## NiTiTaO6 in P42nm
r2SCAN+U results
ΔE_hull: 75 meV/atom
theoretical density: 6.67 g/cm3
formation energy per atom including spin-orbit coupling: -2.561 eV per atom

## Ti2TaZn3 in P4/mmm
r²SCAN results
Vzz(Ti): 1.79 ×10²¹ V/m²
electric field gradient asymmetry η at the titanium nucleus: 0.00
magnitude of the Ti quadrupole coupling constant: 10.7 MHz
highest zero-field quadrupole resonance frequency of the Ti nuclei: 2.30 MHz
Vzz(Ta): 20.6 ×10²¹ V/m²
electric field gradient asymmetry η at the tantalum nucleus: 0.00

## amorphous GeMgO3 on a GaN substrate
r²SCAN results
remark: a learned potential made the glass
dielectric film density: 3.752 g/cm3
electronic dielectric constant of the gate insulator: 2.856

## SrPd2InGa2 in P-3m1
r²SCAN results
reflectance (λ = 450 nm): 46 %
reflectance (λ = 550 nm): 57 %
reflectance (λ = 633 nm): 65 %
reflectance (λ = 650 nm): 67 %

## LuBiO4 in C2/c
r2SCAN with spin–orbit coupling results
remark: The undoped crystal's own electrons and holes change the coefficient by 10 μV/K or more up to 10¹⁹ per cm³ at 900 K, and the second set's often at heavier doping and lower temperature too. Those values, of which some even have their sign reversed, hang on the gap, and on giving electrons and holes the same relaxation time. r2SCAN usually makes a gap too narrow. HSE06 gives these bands a gap of 2.07 eV
Seebeck coefficient α (undoped, direction of maximum σ, T = 600 K): -694 uV/K
Seebeck coefficient α (undoped, direction of maximum σ, T = 900 K): -488 uV/K
thermopower S at 600 K (undoped, direction of second-highest electrical conductivity): -796 uV/K
thermopower S at 900 K (undoped, direction of second-highest electrical conductivity): -513 uV/K
intrinsic thermopower along the third most conductive direction at 600 K: -728 uV/K
intrinsic thermopower along the third most conductive direction at 900 K: -503 uV/K

## TiZn7 in R-3m
r²SCAN results
σ_abs/V for a small spherical nanoparticle in water at λ = 400–700 nm: 7.6 μm²/μm³
σ_abs/V for a small spherical nanoparticle in water at λ = 700–1350 nm: 3.6 μm²/μm³

## cubic BaF2(110)/orthorhombic Zn2SnO4(100) [spinel (110)]
r2SCAN+rVV10 results
work of interfacial separation: 1.34 J m-2
minimum interfacial distance: 2.09 Å
interface dipole barrier: -2.56 eV

## Pd2MgCa2 in #15
r²SCAN results
shear modulus: 23.4 GPa
Young's modulus (Y): 61.6 GPa
transverse contraction ratio: 0.32
theoretical density: 4.62 g/cm3
bulk modulus (K): 55.4 GPa
universal elastic anisotropy (AU): 0.14

## AlPS4 (aluminum thiophosphate) in #112, interstitial S, in the growth that favours it most
r2SCAN+rVV10 with HSE06 band edges results
formation energy with the Fermi level at midgap: 0.76 eV

## wurtzite ZnO in P63mc, Sb on Zn's site
r2SCAN with HSE06 band edges results
remark: further charges may be stable
number of unpaired electrons in the +3 charge state: 0.00
number of unpaired electrons in the +2 charge state: 1
number of unpaired electrons in the +1 charge state: 0.00

## CdBr3 in #5
GGA-PBEsol results
cell volume per atom: 36.1 Å3/atom

## IrSnSe in #14
r²SCAN results
bulk-to-shear modulus ratio: 1.65
longitudinal elastic wave velocity (vl): 4.74 km s⁻¹
transverse elastic wave velocity vt: 2.74 km s⁻¹
Debye-averaged speed of sound: 3.05 km s⁻¹
Debye temperature TD: 332 K
κ_min: 0.76 W/(m K)